Calculated properties

We ran r2SCAN shifted to the HSE06 gap on orthorhombic Li2PdRhF8 (Cmmm) and found that its refractive index na at 589 nm is 1.93, its refractive index at 589 nm for light polarized along b is 1.76 and its nc(589 nm) is 2.37.

When orthorhombic ordered Rb0.5Li0.5Cl (Cmcm) is calculated with r2SCAN+rVV10, the splitting of the top two valence bands is 0.09 eV.

When zinc-blende tin carbide is calculated with GAM, the V/N is 17 Å³ per atom.

We ran r2SCAN+rVV10 on Pd2B(010) on top of MgSb2O6(100) and found that its shortest film–substrate distance is 1.32 Å and its interface dipole is -1.83 eV.